Q: What does r²SCAN+rVV10 give for NdHg(100) (Pm-3m) on Cu2CdGeTe4(001) (I-42m)?
A: The shortest film–substrate distance is 2.56 Å and the interface dipole potential step ΔV is -1.60 eV.